amorphous SbTe (atomic ratio Sb:Te = 19:81) was studied in r2SCAN with HSE06's shift (remark: a learned potential made the glass), where its n (λ = 1550 nm) equals 5.089.

amorphous GeSiSe (atomic ratio Ge:Si:Se = 25:22:53) was studied in r2SCAN with HSE06's shift (remark: a learned potential made the glass), where its n (λ = 1550 nm) equals 2.818.

amorphous InSbSe (atomic ratio In:Sb:Se = 18:24:58) was studied in r2SCAN with HSE06's shift (remark: a learned potential made the glass), where its n (λ = 1550 nm) equals 3.156.